{"formula": "Al2SeSCl2", "sg": "P-1, #2", "xc": "r²SCAN+D3(BJ)", "volume of the unit cell [Å³]": 299.6, "number of atoms in the cell": 12}
{"formula": "HfTiNbTe6", "sg": "Cm", "xc": "r²SCAN+rVV10", "cell volume V (18 atoms) [Å³]": 522.8, "volume per atom [Å³]": 29.05}